Calculations on Ni2V8O15 (C2/c) with r²SCAN yield an Ep,mid/Ep,max of the three principal plasma energies of 0.85, a solar-weighted absorptance of a planar surface of 72 %, a daylight transmittance at a film thickness of 10 nm of 72 %, a plasmonic FOM (−Re ε/Im ε) at 633 nm of 0.00, an optical reflectivity at a wavelength of 633 nm of 18 % and a difference in %R between polarizations (λ = 633 nm) of 4 points. Calculations on Zr2RhCu (P21/m) with r²SCAN yield an Ep,mid/Ep,max of the three principal plasma energies of 0.94, a solar-weighted absorptance of a planar surface of 42 %, a daylight transmittance at a film thickness of 10 nm of 25 %, a plasmonic FOM (−Re ε/Im ε) at 633 nm of 0.09, an optical reflectivity at a wavelength of 633 nm of 55 % and a difference in %R between polarizations (λ = 633 nm) of 10 points. Calculations on Zr6MnBi2 (P-62m, #189) with r²SCAN yield an Ep,mid/Ep,max of the three principal plasma energies of 0.36, a solar-weighted absorptance of a planar surface of 46 %, a daylight transmittance at a film thickness of 10 nm of 25 %, a plasmonic FOM (−Re ε/Im ε) at 633 nm of 0.00, an optical reflectivity at a wavelength of 633 nm of 53 % and a difference in %R between polarizations (λ = 633 nm) of 3 points. Calculations on YScTe6 (Amm2, #38) with r2SCAN+rVV10 yield an Ep,mid/Ep,max of the three principal plasma energies of 0.96, a solar-weighted absorptance of a planar surface of 42 %, a daylight transmittance at a film thickness of 10 nm of 50 %, a plasmonic FOM (−Re ε/Im ε) at 1064 nm of 2.25, an optical reflectivity at a wavelength of 1064 nm of 69 % and a difference in %R between polarizations (λ = 1064 nm) of 64 points. Calculations on La3RhAu5In3 (P3m1, #156) with r²SCAN yield an Ep,mid/Ep,max of the three principal plasma energies of 1, a solar-weighted absorptance of a planar surface of 36 %, a daylight transmittance at a film thickness of 10 nm of 44 %, a plasmonic FOM (−Re ε/Im ε) at 633 nm of 0.76, an optical reflectivity at a wavelength of 633 nm of 63 % and a difference in %R between polarizations (λ = 633 nm) of 15 points. Calculations on Mg2ZrN2 (P-3m1) with r²SCAN yield an Ep,mid/Ep,max of the three principal plasma energies of 1, a solar-weighted absorptance of a planar surface of 52 %, a daylight transmittance at a film thickness of 10 nm of 68 %, a plasmonic FOM (−Re ε/Im ε) at 633 nm of 0.17, an optical reflectivity at a wavelength of 633 nm of 52 % and a difference in %R between polarizations (λ = 633 nm) of 35 points.